Task: estimate the PBEsol result for Cs2CdCl2Br2 [No. 139].
Answer: volume of the conventional unit cell 484.9 Å³ and number of atoms in the cell 14

Q: What does r2SCAN give for ordered MgS0.6Se0.4 [No. 119]?
A: The volume of the conventional unit cell (20 atoms) is 481.4 Å³ and the volume per atom is 24.07 Å³.

Q: What does r2SCAN give for Sm2Bi2Si3O12 [No. 199]?
A: The conventional cell volume (Z = 4) is 1066 Å³.

Q: What does LDA give for Ag2HgGeS4 [I-42m]?
A: The cell volume V is 348.6 Å³ and the number of formula units Z is 2.

Task: estimate the LAK result for KTaP2 [No. 122].
Answer: unit cell volume (Z = 4) 498.9 Å³

Task: estimate the PET-OMat-S (machine-learned potential) result for Cs2CaCl2I2 [No. 139].
Answer: cell volume V (14 atoms) 598.0 Å³

Task: estimate the PET-OMAD-S (machine-learned potential) result for CdHg3Se2Te2 [No. 35].
Answer: conventional cell volume 504.6 Å³ and number of formula units Z 2

Q: What does PET-OMat-S (machine-learned potential) give for Hg2Ge2PAs3 [C2]?
A: The cell volume (32 atoms) is 823.9 Å³.

Task: estimate the PET-OMat-S (machine-learned potential) result for Be3As2 [No. 194].
Answer: cell volume V (Z = 2) 155.3 Å³

Task: estimate the PBE+D3(BJ) result for HfTi2S5Se [No. 156].
Answer: cell volume (Z = 1) 177.5 Å³

Task: estimate the MACE-MPA-0 (machine-learned potential) result for HfWCN [P3m1].
Answer: cell volume V (Z = 1) 44.75 Å³

Task: estimate the PBE+D2 result for SnGeS2 [No. 166].
Answer: cell volume V (hexagonal axes) 256.7 Å³ and number of formula units Z 3

Q: What does HSE06 give for NaOH [No. 57]?
A: The volume of the unit cell (12 atoms) is 116.6 Å³.

Task: estimate the r2SCAN result for KMn3O6 [P21/m].
Answer: cell volume V 287.2 Å³ and number of atoms in the cell 20

Q: What does PET-OMAD-S (machine-learned potential) give for RhPt2Te6 [C2/m]?
A: The volume of the unit cell (18 atoms) is 434.2 Å³ and the volume per atom is 24.12 Å³.

Q: What does MACE-MPA-0+D3(BJ) (machine-learned potential) give for LuGaAl2O6 [No. 146]?
A: The cell volume V (hexagonal axes, 30 atoms) is 298.5 Å³.

Task: estimate the r2SCAN result for RuSn4Te2 [P-3m1].
Answer: unit cell volume (Z = 1) 201.7 Å³ and volume per atom 28.82 Å³

Q: What does PBEsol give for Hg4SeSTe2 [P4/mmm]?
A: The unit cell volume is 196.8 Å³ and the number of formula units Z is 1.

Q: What does r2SCAN give for ScGa5N6 [P3m1]?
A: The cell volume V is 145.5 Å³ and the number of formula units Z is 1.

Task: estimate the PBE result for ordered Si0.5Ge0.5 [No. 40].
Answer: cell volume V 351.4 Å³, number of atoms in the cell 16 and volume per atom 21.96 Å³

Q: What does PBE give for Lu4HfO4Se4 [No. 12]?
A: The volume of the unit cell is 485.8 Å³, the number of atoms in the cell is 26 and the volume per atom is 18.69 Å³.

Task: estimate the HSE06 result for Y2SnSe4 [C2/m].
Answer: unit cell volume 416.8 Å³ and number of formula units Z 2

Task: estimate the r²SCAN+rVV10 result for Ag2Hg5GeS8 [No. 8].
Answer: volume of the unit cell 765.4 Å³, number of atoms in the cell 32 and volume per atom 23.92 Å³

Task: estimate the HSE06 result for NaLiRaSnSe4 [No. 82].
Answer: unit-cell volume (Z = 2) 470.2 Å³

Q: What does r2SCAN give for TiTc2Mn [No. 225]?
A: The unit-cell volume is 225.1 Å³ and the number of atoms in the cell is 16.

Task: estimate the r²SCAN+SOC result for MgAgZn2Se4 [I-42m].
Answer: unit cell volume (Z = 2) 390.4 Å³

Q: What does r²SCANh give for Zn8Ge6IrNbO24 [No. 2]?
A: The unit cell volume is 380.8 Å³ and the number of atoms in the cell is 40.

Q: What does r²SCAN+D4 give for AlO(OH) [Cmc21]?
A: The volume of the unit cell (16 atoms) is 126.6 Å³.

Q: What does PBEsol give for Pb3SrTa2O9 [No. 176]?
A: The cell volume (30 atoms) is 473.9 Å³.

Task: estimate the r2SCAN result for Ir5Ga4Sn [No. 123].
Answer: unit cell volume 145.3 Å³ and number of formula units Z 1

Q: What does PBEsol give for PuIn [P4/mmm]?
A: The volume of the unit cell (Z = 1) is 47.70 Å³ and the volume per atom is 23.85 Å³.

Task: estimate the r²SCAN+rVV10 result for cubic K2TeCl6 [Fm-3m].
Answer: unit cell volume 1010 Å³ and number of atoms in the cell 36